Simulation summary

Janus PtSSe (P3m1), sheet, 3 layers
functional: PBE+D3(BJ)
cleavage energy: 0.74 J/m²

Hf2ZrSe6 (C2/m), free-standing 2D crystal, thickness 1 layer
functional: PET-MAD-S 1.6+D3(BJ) (machine-learned potential)
cleavage energy: 0.34 J/m²